Within MACE-MPA-0 (machine-learned potential), PbCd3S4 in Cm (+3% (100) biaxial strain) (remark: without LO-TO splitting) is found to have a top zone-centre optical mode of 264 cm⁻¹.

ordered CuIn0.5Al0.5S2 in I-4 (temperature: 300 K) was studied in r2SCAN meta-GGA, where its upper cut-off frequency enclosing 50% of the integrated spectral thermal conductivity κ(ω) equals 36 cm⁻¹ and its upper cut-off frequency enclosing 90% of the integrated spectral thermal conductivity κ(ω) equals 59 cm⁻¹.

Within r2SCAN meta-GGA, La2Pd3CuGa4 in P-4m2 is found to have a shortest Pd–Ga bond length of 2.50 Å, a shortest Cu–Ga bond length of 2.51 Å and a shortest La–Pd bond length of 3.31 Å.

Within r2SCAN+rVV10, Ba2Cd2Sb3 in C2/m is found to have a hull distance of 0.0 meV/atom, a cohesive energy Ec of 3.08 eV/atom, a density ρ of 6.07 g/cm3 and a ΔHf (incl. SOC) of -0.869 eV/atom.

Within GGA-PBEsol, antiperovskite Ba3SnO in Pm-3m is found to have a lowest zone-center optical phonon frequency (negative if imaginary) of 41.54 cm⁻¹.

Within r2SCAN meta-GGA, ScAl3Ge3 in R-3 (remark: metallic, and in good metals electrons carry most of the heat) is found to have a Pugh's ductility index (B/G) of 1.58, a longitudinal sound velocity vL of 5.65 km/s, a transverse speed of sound of 3.31 km/s, an average sound velocity of 3.67 km/s, a characteristic Debye temperature Θ of 400 K and a κph,min of 0.91 W/m·K.

Within r2SCAN meta-GGA, LaY3Mg in C2/m is found to have an elastic constant C44 of 31.1 GPa, an elastic constant C55 of 26.9 GPa, an elastic constant C66 of 36.9 GPa, an elastic constant C15 of 10.7 GPa, an elastic constant C25 of -3.9 GPa and an elastic constant C35 of -3.9 GPa.

Li2Ba3V2O7Cl4 in C2/m was studied in r2SCAN meta-GGA, where its hull distance equals 0.0 meV/atom, its cohesive energy Ec equals 5.27 eV/atom and its density ρ equals 3.87 g/cm3.

SrAu2F12 in P-4m2 was studied in r2SCAN and r2SCAN+rVV10, where its largest purely electronic Pockels coefficient rel equals 0.35 pm/V.

Within HSE06 hybrid DFT, a neutral In vacancy in VNi6In in P4/mmm (32-atom cell, from the pure elements) (remark: doubtful: it includes the strain energy of another functional's geometry) is found to have a formation energy E_f of 2.86 eV.

Within G0W0+BSE, Cs2Li2HfSe4 in C222 is found to have a binding energy Eb of the lowest-energy direct exciton of 0.963 eV, an excitation energy of the lowest-lying bright excitonic state of 3.725 eV and a refractive index n at 589 nm with electron-hole interaction of 2.116.

AgPb4O4Cl(101) surface in P4/n (terminated by Pb over Pb and, on the other side, terminated by Pb over OCl and AgPb) was studied in r2SCAN+rVV10, where its mean surface excess energy per unit area equals 0.50 J/m^2 and its tensile surface stress averaged over both faces and all in-plane directions equals 0.3 N/m.

YMgRh4Al2 in P4/mmm was studied in r2SCAN meta-GGA, where its elastic constant C11 equals 254 GPa, its elastic constant C12 equals 117 GPa, its elastic constant C13 equals 106 GPa, its elastic constant C33 equals 277 GPa, its elastic constant C44 equals 65.9 GPa and its elastic constant C66 equals 91.3 GPa.

Zr4Co3Ge in Pm was studied in r2SCAN meta-GGA, where its magnetic transition temperature (MFA) equals 252 K.

Mg3HfPd4 in P4/mmm was studied in r2SCAN meta-GGA, where its bulk modulus K equals 102 GPa.

Within r2SCAN meta-GGA, NiPt2 in I4/mmm is found to have a N(EF) of 0.75 per eV per atom.